DFT results

1. Cu6TaVS8 in No. 115: r²SCAN unit cell volume (Z = 1) 321.2 Å³
2. Hf2Au3Li in P4mm: GGA-PBEsol conventional cell volume (6 atoms) 105.5 Å³
3. LaY2Cu in P4/mmm: r²SCAN volume of the unit cell (Z = 1) 112.8 Å³, volume per atom 28.20 Å³
4. CsAuSi2Br6 in Pa-3: r²SCAN unit cell volume (Z = 4) 1368 Å³
5. AgCdN in No. 187: DFT-LDA unit cell volume (Z = 1) 51.83 Å³, volume per atom 17.28 Å³
6. CZTS in No. 5: r²SCAN cell volume 316.9 Å³, number of formula units Z 2
7. MgSc2HfTe6 in No. 43: r2SCAN+rVV10 unit-cell volume 2367 Å³, number of formula units Z 8
8. SrPtGa2Si in No. 107: optB88-vdW cell volume (10 atoms) 202.9 Å³
9. GdTiNbN4 in Cmc21: r²SCAN conventional cell volume (28 atoms) 324.0 Å³, volume per atom 11.57 Å³
10. Ba3Sr2SnS6 in C2: r2SCAN+rVV10+SOC volume of the conventional unit cell 711.5 Å³, number of atoms in the cell 24
11. MoPt3Cu2 in No. 123: EAM (force field) unit cell volume (Z = 1) 82.89 Å³, volume per atom 13.82 Å³
12. hafnium silicate in No. 65: AM05 unit cell volume (Z = 2) 121.9 Å³
13. Li5Mn7O16 in Pnnm: r2SCAN+U cell volume (56 atoms) 543.8 Å³, volume per atom 9.710 Å³
14. SrTiWO6 in No. 216: r²SCAN unit-cell volume 460.8 Å³, number of atoms in the cell 36
15. TiTaNbAl9 in Fmm2: GAM conventional cell volume (48 atoms) 739.9 Å³
16. Pt9Al2Ge in No. 164: SevenNet-l3i5 (machine-learned potential) unit cell volume (12 atoms) 183.0 Å³
17. WTi in Fd-3m: r²SCAN volume of the unit cell (16 atoms) 256.6 Å³
18. K2La2Zr3SnO12 in No. 107: GGA-PBE volume of the unit cell 568.4 Å³, number of atoms in the cell 40
19. hcp rhenium in No. 194: revTPSS volume of the conventional unit cell (2 atoms) 29.00 Å³
20. Co8Ru in No. 139: r²SCAN volume of the conventional unit cell (Z = 2) 203.6 Å³
21. Sc3InN4 in Pm-3m: PET-OMAD-S (machine-learned potential) cell volume 92.24 Å³, number of formula units Z 1
22. Cd3ZnTe4 in No. 8: SevenNet-l3i5+D3(BJ) (machine-learned potential) unit cell volume (16 atoms) 530.3 Å³
23. PtPdSi2 in No. 11: GGA-PBE volume of the conventional unit cell 121.8 Å³, number of atoms in the cell 8
24. Sr5Pa5O18 in No. 2: r²SCAN unit cell volume (28 atoms) 440.4 Å³, volume per atom 15.73 Å³